Simulation summary

| Compound | Space group | Theory | Formation energy [eV per atom] |
|---|---|---|---|
| Ca2GeAsCl5 | P3m1 | r2SCAN+rVV10 | -2.0 |